TiCu3S4 in No. 121 was studied in PBEsol, where its unit cell volume (16 atoms) equals 286.0 Å³.
PbAs2O6 in No. 162 was studied in PET-OMat-S (machine-learned potential), where its unit cell volume (9 atoms) equals 119.3 Å³.
Within r2SCAN, Pd5AuP in No. 123 is found to have a unit cell volume of 107.5 Å³ and a number of atoms in the cell of 7.
CaGeF4 in P4/nmm was studied in PET-MAD-S 1.6+D3(BJ) (machine-learned potential), where its unit cell volume (Z = 2) equals 157.0 Å³.
Within r2SCAN, GdBiO3 in No. 8 is found to have a unit cell volume of 345.8 Å³, a number of formula units Z of 4 and a volume per atom of 17.29 Å³.
Within r2SCAN+rVV10, double perovskite Sr2InTaO6 is found to have a unit cell volume (20 atoms) of 266.0 Å³.
Within PBEsol, Lu2AgSn in No. 225 is found to have a unit cell volume (16 atoms) of 363.3 Å³.
SrFe2(SO3)4 in No. 10 was studied in r2SCAN+U, where its unit cell volume (19 atoms) equals 261.6 Å³ and its volume per atom equals 13.77 Å³.